First-principles data

r2SCAN+rVV10 gives K2Ag3Br8 (C2/m) an energy above hull of 67 meV/atom, a cohesive energy of 2.57 eV/atom, a states at Fermi level of 0.48 per eV per atom, an unenhanced Sommerfeld coefficient of 14.7 mJ/(mol K²) and a density of 4.16 g/cm³.
r2SCAN+U predicts that trivanadium pentoxide (V3O5) (P2/c) has an isochoric heat capacity (50 K) of 8.8 J/(mol K), an isochoric heat capacity (100 K) of 43.2 J/(mol K), an isochoric heat capacity (200 K) of 110.4 J/(mol K), an isochoric heat capacity (298 K) of 147.2 J/(mol K), an isochoric heat capacity (600 K) of 184.0 J/(mol K) and an isochoric heat capacity (1000 K) of 193.6 J/(mol K).